At the SevenNet-0 (machine-learned potential) level, Ru$_{7}$Ti (space group P-6m2) (remark: without LO-TO splitting) shows a highest Γ-point phonon frequency of 235 cm-1.